First-principles data

CrAl2S4 in P-1 by r²SCAN => elastic constant (C24) 15.1 GPa, elastic constant (C25) 3.9 GPa, elastic constant (C26) -8.6 GPa, elastic constant (C34) 16.1 GPa, elastic constant (C35) 18.6 GPa, elastic constant (C36) -6.1 GPa
Ta2Ga2Cu3CaO12 in Pn-3 by r²SCAN => elastic constant (C11) 382 GPa, elastic constant (C12) 140 GPa, elastic constant (C44) 105 GPa
GaScZnO4 in Imma by r²SCAN => elastic constant (C44) 97.5 GPa, elastic constant (C55) 98.3 GPa, elastic constant (C66) 53.7 GPa
Bi2Y4SbAs in P2/m by r²SCAN+rVV10 => elastic constant (C46) 18.9 GPa
Pb4O2(SO4)(OH)2 in P-1 by r²SCAN+rVV10 => elastic constant (C44) 11.1 GPa, elastic constant (C55) 2.9 GPa, elastic constant (C66) 16.2 GPa, elastic constant (C14) 4.2 GPa, elastic constant (C15) -1.0 GPa, elastic constant (C16) -2.3 GPa
Ga2Pd8As in C2/m by r²SCAN => elastic constant (C44) 50.1 GPa, elastic constant (C55) 29.9 GPa, elastic constant (C66) 44.8 GPa, elastic constant (C15) -21.0 GPa, elastic constant (C25) 11.6 GPa, elastic constant (C35) 5.4 GPa
Zn3Pt2Ti in C2/m by r²SCAN => elastic constant (C46) 3.4 GPa
TiCrGe in P-62m by r²SCAN => elastic constant (C11) 257 GPa, elastic constant (C12) 68.6 GPa, elastic constant (C13) 74.4 GPa, elastic constant (C33) 160 GPa, elastic constant (C44) 103 GPa